## B2HLiO4 (P1)
r²SCAN results
ρ_calc: 2.15 g/cm3
ΔE vs. competing phases: 57 meV per atom
crystal binding energy relative to isolated atoms: 5.71 eV per atom

## BaCd3K2 (P6_3/mmc)
r²SCAN results
ρ_calc: 3.96 g/cm3
ΔE vs. competing phases: 131 meV per atom
crystal binding energy relative to isolated atoms: 1.25 eV per atom
total DOS at the Fermi energy: 0.68 per eV per atom

## CrLaN3 (Pm-3m)
GGA-PBE results
ρ_calc: 6.85 g/cm3
ΔE vs. competing phases: 220 meV per atom
crystal binding energy relative to isolated atoms: 5.45 eV per atom
total DOS at the Fermi energy: 0.47 per eV per atom

## β-AgI3O8
r2SCAN+rVV10 results
ρ_calc: 5.47 g/cm3
ΔE vs. competing phases: 4 meV per atom
crystal binding energy relative to isolated atoms: 2.85 eV per atom

## MgMnO3 (R-3)
r2SCAN+U results
ρ_calc: 4.37 g/cm3
ΔE vs. competing phases: -13 meV per atom

## BrCdCl (Pnma)
r2SCAN+D4 results
ρ_calc: 4.72 g/cm3
ΔE vs. competing phases: 12 meV per atom

## AgGe2LiTe3 (R3m)
r2SCAN+rVV10 results
ρ_calc: 6.10 g/cm3
ΔE vs. competing phases: 77 meV per atom
crystal binding energy relative to isolated atoms: 3.15 eV per atom

## BaF6Pb2 (I4/mmm)
r²SCAN results
ρ_calc: 6.79 g/cm3
ΔE vs. competing phases: 6 meV per atom
crystal binding energy relative to isolated atoms: 4.53 eV per atom

## CsLiCl2 (P4/nmm)
r2SCAN+rVV10 results
ρ_calc: 3.16 g/cm3
ΔE vs. competing phases: 3 meV per atom
crystal binding energy relative to isolated atoms: 3.49 eV per atom

## AgCo8S8 (Fm-3m)
GGA-PBEsol results
ρ_calc: 5.62 g/cm3
total DOS at the Fermi energy: 0.74 per eV per atom

## GeMnNi6Te (Amm2)
r2SCAN+rVV10 results
ρ_calc: 8.40 g/cm3
ΔE vs. competing phases: 27 meV per atom
crystal binding energy relative to isolated atoms: 4.62 eV per atom
total DOS at the Fermi energy: 0.43 per eV per atom

## TlPb2Br5 (I4/mcm)
r2SCAN+rVV10 results
ρ_calc: 6.89 g/cm3
ΔE vs. competing phases: -13 meV per atom
crystal binding energy relative to isolated atoms: 3.04 eV per atom

## B2Li8O7 (C2/c)
r²SCAN results
ρ_calc: 2.19 g/cm3
ΔE vs. competing phases: 32 meV per atom
crystal binding energy relative to isolated atoms: 4.95 eV per atom

## Bi3Se2S2Cl (C2/m)
r2SCAN+D4 results
ρ_calc: 6.73 g/cm3
ΔE vs. competing phases: 30 meV per atom

## AlHgZr3 (Cmmm)
GGA-PBEsol results
ρ_calc: 8.24 g/cm3
total DOS at the Fermi energy: 0.71 per eV per atom

## BiMn3P3Sr3 (Fmmm)
r²SCAN results
ρ_calc: 4.90 g/cm3
crystal binding energy relative to isolated atoms: 3.77 eV per atom

## Y2AuIn (Fm-3m)
r²SCAN results
ρ_calc: 8.13 g/cm3
ΔE vs. competing phases: 63 meV per atom
crystal binding energy relative to isolated atoms: 4.24 eV per atom
total DOS at the Fermi energy: 0.51 per eV per atom

## B2BaHfIr5 (P4/mmm)
GGA-PBE results
ρ_calc: 14.01 g/cm3
ΔE vs. competing phases: 41 meV per atom
crystal binding energy relative to isolated atoms: 6.98 eV per atom
total DOS at the Fermi energy: 0.53 per eV per atom

## La2O6TiV (R-3)
r2SCAN+U results
ρ_calc: 6.36 g/cm3
ΔE vs. competing phases: 10 meV per atom

## In3Sc5 (R-3m)
r²SCAN results
ρ_calc: 5.11 g/cm3
ΔE vs. competing phases: 80 meV per atom
crystal binding energy relative to isolated atoms: 3.83 eV per atom
total DOS at the Fermi energy: 0.73 per eV per atom

## Al3CuY2 (P3m1)
DFT-LDA results
ρ_calc: 4.58 g/cm3
total DOS at the Fermi energy: 0.41 per eV per atom

## NiTa2Te3 (P2_1/m)
r2SCAN+rVV10 results
ρ_calc: 9.50 g/cm3
ΔE vs. competing phases: 150 meV per atom
crystal binding energy relative to isolated atoms: 5.11 eV per atom
total DOS at the Fermi energy: 0.09 per eV per atom

## As6Co4K3W2 (I4/mmm)
r²SCAN results
ρ_calc: 6.40 g/cm3
crystal binding energy relative to isolated atoms: 3.97 eV per atom
total DOS at the Fermi energy: 0.246 per eV per atom

## KLaO6Tc2 (Fm-3m)
r²SCAN results
ρ_calc: 6.33 g/cm3
crystal binding energy relative to isolated atoms: 5.71 eV per atom